## Ti3GaC (space group P4/mbm)
DFT-r2SCAN results
average QTAIM atomic volume of Ti: 10.9 Å³
average QTAIM atomic volume of Ga: 24.9 Å³
average QTAIM atomic volume of C: 13.6 Å³

## Hg2PuCl8 (space group P-1)
r²SCAN+rVV10 results
average QTAIM atomic volume of Hg: 21.1 Å³
average QTAIM atomic volume of Pu: 18.1 Å³
average QTAIM atomic volume of Cl: 30.1 Å³

## K3CdNi2F9 (space group P-3m1)
r²SCAN+U results
average QTAIM atomic volume of K: 18.5 Å³
average QTAIM atomic volume of Cd: 13.3 Å³
average QTAIM atomic volume of Ni: 8.6 Å³
average QTAIM atomic volume of F: 14.0 Å³

## KNaFeO3 (space group C2/c)
r²SCAN+U results
average QTAIM atomic volume of K: 18.2 Å³
average QTAIM atomic volume of Na: 8.2 Å³
average QTAIM atomic volume of Fe: 8.2 Å³
average QTAIM atomic volume of O: 15.5 Å³

## AgPdO2 (space group Pmmm)
DFT-r2SCAN results
average QTAIM atomic volume of Ag: 16.5 Å³
average QTAIM atomic volume of Pd: 16.4 Å³
average QTAIM atomic volume of O: 10.8 Å³

## ScIrGa3 (space group Pm-3m)
DFT-r2SCAN results
average QTAIM atomic volume of Sc: 11.0 Å³
average QTAIM atomic volume of Ir: 22.2 Å³
average QTAIM atomic volume of Ga: 15.8 Å³

## Ac4O4(PO4)Cl (space group Pmn2_1)
DFT-r2SCAN results
average QTAIM atomic volume of Ac: 22.9 Å³
average QTAIM atomic volume of P: 2.8 Å³
average QTAIM atomic volume of O: 15.4 Å³
average QTAIM atomic volume of Cl: 33.0 Å³

## Ba2Sn2Sb2P (space group C2/m)
r²SCAN+rVV10 results
average QTAIM atomic volume of Ba: 28.8 Å³
average QTAIM atomic volume of Sn: 27.8 Å³
average QTAIM atomic volume of Sb: 42.7 Å³
average QTAIM atomic volume of P: 31.8 Å³

## V2NiGe (space group P4/mmm)
DFT-r2SCAN results
average QTAIM atomic volume of V: 10.7 Å³
average QTAIM atomic volume of Ni: 13.5 Å³
average QTAIM atomic volume of Ge: 16.3 Å³

## ordered W0.5Mo0.5Se1.5S0.5 (space group P3m1)
r²SCAN+rVV10 results
average QTAIM atomic volume of W: 13.6 Å³
average QTAIM atomic volume of Mo: 13.6 Å³
average QTAIM atomic volume of Se: 23.6 Å³
average QTAIM atomic volume of S: 21.8 Å³

## La2InBi5 (space group Cmmm)
r²SCAN+rVV10 results
average QTAIM atomic volume of La: 23.8 Å³
average QTAIM atomic volume of In: 27.3 Å³
average QTAIM atomic volume of Bi: 33.4 Å³

## MgTiTa (space group P4/nmm)
DFT-r2SCAN results
average QTAIM atomic volume of Mg: 14.9 Å³
average QTAIM atomic volume of Ti: 17.2 Å³
average QTAIM atomic volume of Ta: 25.5 Å³

## Mn6C2N (space group P-31m)
DFT-r2SCAN results
average QTAIM atomic volume of Mn: 10.6 Å³
average QTAIM atomic volume of C: 9.5 Å³
average QTAIM atomic volume of N: 9.5 Å³

## YTa2Ru2 (space group I4/mmm)
DFT-r2SCAN results
average QTAIM atomic volume of Y: 16.2 Å³
average QTAIM atomic volume of Ta: 16.9 Å³
average QTAIM atomic volume of Ru: 25.1 Å³

## Sr6RhGa (space group Amm2)
DFT-r2SCAN results
average QTAIM atomic volume of Sr: 44.0 Å³
average QTAIM atomic volume of Rh: 40.1 Å³
average QTAIM atomic volume of Ga: 39.1 Å³

## AgTi4Se8 (space group F-43m)
DFT-r2SCAN results
average QTAIM atomic volume of Ag: 21.8 Å³
average QTAIM atomic volume of Ti: 10.0 Å³
average QTAIM atomic volume of Se: 29.8 Å³

## La2Cu4AlGe3 (space group P-4m2)
DFT-r2SCAN results
average QTAIM atomic volume of La: 21.4 Å³
average QTAIM atomic volume of Cu: 16.4 Å³
average QTAIM atomic volume of Al: 11.7 Å³
average QTAIM atomic volume of Ge: 20.2 Å³

## CsAg2VO4 (space group I-42m)
DFT-r2SCAN results
average QTAIM atomic volume of Cs: 28.4 Å³
average QTAIM atomic volume of Ag: 20.1 Å³
average QTAIM atomic volume of V: 7.6 Å³
average QTAIM atomic volume of O: 14.4 Å³

## Au3InSn (space group P2_1/m)
DFT-r2SCAN results
average QTAIM atomic volume of Au: 22.6 Å³
average QTAIM atomic volume of In: 18.7 Å³
average QTAIM atomic volume of Sn: 20.3 Å³

## Y4CoPt3 (space group Pmm2)
DFT-r2SCAN results
average QTAIM atomic volume of Y: 15.8 Å³
average QTAIM atomic volume of Pt: 29.8 Å³
average QTAIM atomic volume of Co: 24.1 Å³

## W4Mo3 (space group I4/mmm)
DFT-r2SCAN results
average QTAIM atomic volume of W: 16.3 Å³
average QTAIM atomic volume of Mo: 15.1 Å³

## LiHgZn2F8 (space group Cmmm)
DFT-r2SCAN results
average QTAIM atomic volume of Li: 3.1 Å³
average QTAIM atomic volume of Hg: 15.9 Å³
average QTAIM atomic volume of Zn: 8.6 Å³
average QTAIM atomic volume of F: 14.2 Å³

## CaAg3In2 (space group C2/m)
DFT-r2SCAN results
average QTAIM atomic volume of Ca: 15.0 Å³
average QTAIM atomic volume of Ag: 22.5 Å³
average QTAIM atomic volume of In: 24.6 Å³

## C4H8Cl2O (space group C2/c)
r²SCAN+rVV10 results
average QTAIM atomic volume of C: 9.0 Å³
average QTAIM atomic volume of H: 6.4 Å³
average QTAIM atomic volume of O: 17.0 Å³
average QTAIM atomic volume of Cl: 31.5 Å³

## YMgPd2Ga2 (space group P-3m1)
DFT-r2SCAN results
average QTAIM atomic volume of Y: 16.2 Å³
average QTAIM atomic volume of Mg: 5.7 Å³
average QTAIM atomic volume of Pd: 24.9 Å³
average QTAIM atomic volume of Ga: 19.1 Å³

## Ba6Sb2PBr3 (space group C2/m)
r²SCAN+rVV10 results
average QTAIM atomic volume of Ba: 30.9 Å³
average QTAIM atomic volume of Sb: 57.8 Å³
average QTAIM atomic volume of P: 45.2 Å³
average QTAIM atomic volume of Br: 45.1 Å³

## CaAc2HfO6 (space group P2_1/c)
DFT-r2SCAN results
average QTAIM atomic volume of Ca: 11.1 Å³
average QTAIM atomic volume of Ac: 21.6 Å³
average QTAIM atomic volume of Hf: 9.8 Å³
average QTAIM atomic volume of O: 14.6 Å³

## V12RhAl3 (space group Pmmm)
DFT-r2SCAN results
average QTAIM atomic volume of V: 12.7 Å³
average QTAIM atomic volume of Rh: 20.3 Å³
average QTAIM atomic volume of Al: 14.6 Å³

## Co3Mn3V2O16 (space group P1)
r²SCAN+U results
average QTAIM atomic volume of Co: 7.1 Å³
average QTAIM atomic volume of Mn: 6.7 Å³
average QTAIM atomic volume of V: 6.4 Å³
average QTAIM atomic volume of O: 11.6 Å³

## CaIrPdGe2 (space group I-4m2)
DFT-r2SCAN results
average QTAIM atomic volume of Ca: 13.5 Å³
average QTAIM atomic volume of Ir: 22.9 Å³
average QTAIM atomic volume of Pd: 19.0 Å³
average QTAIM atomic volume of Ge: 17.9 Å³

## CaY2Ge4O12 (space group Cmme)
DFT-r2SCAN results
average QTAIM atomic volume of Ca: 12.1 Å³
average QTAIM atomic volume of Y: 12.4 Å³
average QTAIM atomic volume of Ge: 7.7 Å³
average QTAIM atomic volume of O: 15.4 Å³

## IrCu2Zn5 (space group I4/mmm)
DFT-r2SCAN results
average QTAIM atomic volume of Ir: 19.8 Å³
average QTAIM atomic volume of Cu: 12.7 Å³
average QTAIM atomic volume of Zn: 11.8 Å³